DFT results

* Ti3Pd4 (R-3), neutral Pd vacancy (14-fold site), 28-atom cell: r²SCAN+SOC N(E) within ~0.4 eV of E<sub>F</sub> 0.943 states/eV per atom